DFT results

At the PBE level, CrMoN2 (space group P-3m1) shows a magnetic moment per formula unit of 0.19 μB. According to r2SCAN+rVV10, Cr23C6 (space group Fm-3m) has a total magnetic moment of 1.61 μB per formula unit.